Computed values

TiCr2Mn (F-43m) | r²SCAN | cell volume V (16 atoms) 192.7 Å³ | volume per atom 12.04 Å³
AlVO4 (P63mc) | PET-OMat-S (machine-learned potential) | cell volume V 261.5 Å³ | number of formula units Z 2